Computed values

r2SCAN+rVV10 run on Ti2ZrMoSe8 (P2/m) (remark: another spin order may be lower) finished: magnetic moment per formula unit = 2.04 μB
DFT-PBE run on Sc4Ir2Ga3 (P-3m1) finished: total magnetic moment = 0.00 μB per formula unit
DFT-r2SCAN run on SnCuPd (Pnma, no. 62) finished: magnetic moment = 0.00 μB per formula unit
DFT-r2SCAN run on SrIrIn (P4/nmm) finished: total spin moment = 0.00 μB per formula unit
DFT-r2SCAN run on MnRuSn4 (I422) finished: magnetic moment per formula unit = 0.00 μB
DFT-PBEsol run on Ga₃ZnKP₄ (R3m, no. 160) finished: net moment = 0.00 μB/formula unit
DFT-r2SCAN run on Ba2CuNiO4 (C2/m) (remark: another spin order may be lower) finished: magnetic moment = 1.00 μB per formula unit
r2SCAN+rVV10 run on C₉H₈CuN₄O₃ (P1̄, no. 2) finished: total spin moment = 1.0 μB/formula unit
r2SCAN+rVV10 run on Sn₄Sb₃ (Cmmm, no. 65) finished: net moment per formula unit = 0.00 μB
r2SCAN+rVV10 run on cinnabar HgTe (P3₁21, no. 152) finished: magnetic moment = 0.00 μB/formula unit
DFT-PBEsol run on V₃NbLu₄Si₄ (I4̄2m, no. 121) (remark: doubtful: two programs disagree under PBEsol; another spin order may be lower) finished: net magnetic moment = 1.53 μB/formula unit
DFT-r2SCAN run on IrZnF₇ (P1̄, no. 2) (remark: the magnetic order is undecided) finished: net moment per formula unit = 0.00 μB